According to optB88-vdW, beta-GeS2 (P2_1/c, no. 14) has a cell volume of 1250 Å³ and a number of atoms in the cell of 48. According to r2SCAN+D3(BJ)-ATM+SOC, InGa2Al2P5 (I-4m2, no. 119) has a cell volume of 423.7 Å³, a number of formula units Z of 2 and a volume per atom of 21.19 Å³. At the TPSSh level, NaAgGa2Te4 (I-4) shows a cell volume of 524.2 Å³, a number of formula units Z of 2 and a volume per atom of 32.76 Å³. According to HSEsol, NiGe2O6 (P42/mnm) has a cell volume (Z = 2) of 158.6 Å³. According to PET-OMAD-S (machine-learned potential), Ti2Ru3IrAl2 (P4/mmm, no. 123) has a cell volume (Z = 1) of 109.2 Å³ and a volume per atom of 13.65 Å³. According to rigid-ion Morse (force field), LiAlO2 (P3m1, no. 156) has a cell volume (4 atoms) of 38.73 Å³. At the r²SCAN level, Sr24Hf3WO32 (P4/mmm, no. 123) shows a cell volume (Z = 1) of 1036 Å³. At the r²SCAN level, langbeinite-type Cs2Mg2Mo3O12 shows a cell volume (Z = 4) of 1287 Å³ and a volume per atom of 16.93 Å³. According to PBEsol, D022 VAl3 has a cell volume (8 atoms) of 115.9 Å³. According to r²SCAN, La3HfSb2As3 (P63/mcm) has a cell volume (18 atoms) of 477.4 Å³. According to r2SCAN+D4, rock-salt NaI has a cell volume (Z = 4) of 262.8 Å³. According to SevenNet-0 (machine-learned potential), WZ AlAs has a cell volume of 94.32 Å³ and a number of atoms in the cell of 4. According to rVV10, C10H16O5 (P1, no. 1) has a cell volume of 251.0 Å³ and a number of atoms in the cell of 31. According to optB86b-vdW, NaAlGe (P4/nmm, no. 129) has a cell volume of 127.3 Å³ and a number of formula units Z of 2. According to LDA, IrTeBr (P3m1, no. 156) has a cell volume (Z = 1) of 71.65 Å³ and a volume per atom of 23.88 Å³. At the PBEsol level, Ge3SiO8 (C2/m, no. 12) shows a cell volume (24 atoms) of 216.3 Å³. At the r²SCAN level, K2RuSbO6 (P23, no. 195) shows a cell volume (Z = 6) of 873.0 Å³. At the PBEsol level, La2InSi (P4/mmm) shows a cell volume of 106.3 Å³ and a number of atoms in the cell of 4. According to r²SCAN, Nb2CGe (R-3m) has a cell volume (hexagonal axes, Z = 3) of 174.9 Å³ and a volume per atom of 14.58 Å³. According to r²SCAN, MgMn2N2 (I4/mmm, no. 139) has a cell volume of 112.5 Å³ and a number of formula units Z of 2. At the WC level, CdZn3SSe3 (R3m) shows a cell volume (hexagonal axes) of 548.2 Å³ and a number of formula units Z of 3. According to PBE0, K2GeBr4 (I4/mmm) has a cell volume (14 atoms) of 500.5 Å³ and a volume per atom of 35.75 Å³. At the r²SCAN level, NiCrO4 (Cmcm, no. 63) shows a cell volume of 271.9 Å³ and a number of atoms in the cell of 24. According to r²SCAN, eta-Mo3Ni3C has a cell volume (Z = 16) of 1327 Å³. According to r2SCAN+U, Ba2CoO4 (Cmcm, no. 63) has a cell volume of 545.7 Å³ and a number of atoms in the cell of 28. At the HSE06 level, La (I4/mmm) shows a cell volume (2 atoms) of 77.63 Å³ and a volume per atom of 38.81 Å³. According to r2SCAN+U, CsMn2F6 (Fd-3m, no. 227) has a cell volume (72 atoms) of 1189 Å³. At the PET-MAD-S 1.6 (machine-learned potential) level, TiSi (Cmmm, no. 65) shows a cell volume (Z = 2) of 58.07 Å³ and a volume per atom of 14.52 Å³. According to r2SCAN+rVV10, Li4Hf3S8 (R-3m, no. 166) has a cell volume (hexagonal axes) of 831.1 Å³ and a number of atoms in the cell of 45. At the r²SCAN level, Zn2ZrO4 (Imma, no. 74) shows a cell volume of 331.5 Å³, a number of atoms in the cell of 28 and a volume per atom of 11.84 Å³. At the MACE-MPA-0 (machine-learned potential) level, Cd7BeS6Se2 (P3m1, no. 156) shows a cell volume (16 atoms) of 409.8 Å³. According to LDA, SnGeSi14 (P-42m, no. 111) has a cell volume (16 atoms) of 330.6 Å³.